Calculated properties

LaLuSc2O6 (P21/m, No. 11) | r²SCAN | net moment 0.00 μB per formula unit
ScNiF6 (R-3, No. 148) | r2SCAN+rVV10 (remark: other calculations of this phase find no net moment) | net moment 3.00 μB per formula unit